DFT results

Within r2SCAN, a neutral sulfur-site vacancy in Ag$_{2}$BeGeS$_{4}$ (I-4) (S-rich) is found to have an E$_{form}$ of 1.9 eV. Pnma Pt$_{2}$Ge$_{3}$(100) grown on Fd-3m dititanium carbide (111) was studied in r2SCAN+rVV10, where its work per unit area to separate the interface into two free surfaces equals 4.43 J m-2, its minimum atom–atom distance between film and substrate equals 2.54 Å and its Φ(Pt$_{2}$Ge$_{3}$) − Φ(Ti$_{2}$C) equals 0.00236 eV. Within r2SCAN+rVV10, BiCa$_{3}$N (P6$_{3}$/mmc) (at 600 K) is found to have a median group speed of heat-carrying modes in the direction of best heat conduction of 3.2 km/s and a median relaxation time of heat-carrying phonons along the highest-κ direction of 1.6 ps. Within r2SCAN, AgAuCaLa (F-43m) is found to have an ε″ (interband, 0.5 eV) of 58, an ε″ (interband, 0.75 eV) of 43, an ε″ (interband, 1 eV) of 19, an ε″ (interband, 1.25 eV) of 11, an ε″ (interband, 1.5 eV) of 10 and an ε″ (interband, 2 eV) of 11. CaCo$_{2}$Si$_{2}$ (I4/mmm) (+1.2% biaxial strain in the (001) plane) was studied in PBEsol, where its lowest optical phonon frequency at Γ (imaginary shown as negative) equals 211.2 cm-1. Pd2Ga on InGaP2(110) was studied in r2SCAN, where its specific interface energy γ$_{i}$ equals 0.66 J m-2. Within r2SCAN, CuFeZn (Pbcm) is found to have an average volume per atom of 12 Å3/atom. InIr$_{2}$Mg$_{2}$Sc$_{5}$ (P4/mbm) was studied in r2SCAN, where its ε″ (interband, 0.5 eV) equals 101, its ε″ (interband, 0.75 eV) equals 48, its ε″ (interband, 1 eV) equals 26, its ε″ (interband, 1.25 eV) equals 19, its ε″ (interband, 1.5 eV) equals 17 and its ε″ (interband, 2 eV) equals 15. LaPd$_{4}$Sb (Cmmm) was studied in HSE06, where its computed E$_{g}$ (with SOC) equals 0.00 eV. Dy$_{3}$O$_{7}$Re (C222$_{1}$) (at 300 K) was studied in r2SCAN, where its κ$_{ph}$ equals 3.2 W/m·K, its lattice thermal conductivity κ$_{l}$ in the absence of isotopic disorder equals 3.2 W/m·K, its lattice thermal conductivity including grain-boundary scattering (100 nm grains) equals 2.2 W/m·K, its lattice thermal diffusivity equals 1.3 mm²/s, its volumetric heat capacity at constant volume equals 2.50 MJ/(m³ K) and its specific-heat-weighted anharmonic phonon linewidth in percent of frequency equals 3.0. Nb$_{2}$PtS$_{4}$Se$_{2}$ (P3m1) was studied in GFN1-xTB (tight binding), where its lowest optical phonon frequency at Γ (imaginary shown as negative) equals -103.9 cm-1. CCu$_{3}$S$_{4}$ (I-42m) (+0.5% uniaxial strain along [001]) was studied in PET-MAD-S 1.6 (machine-learned potential), where its average volume per atom equals 15 Å3/atom.